a thermal average over PBEsol's bands (fitted to HSE06's, with spin-orbit coupling) run on Mg2SnSiP4 (I-4) finished: conduction-band conductivity mass m*σ based on HSE06 band energies = 0.463 m₀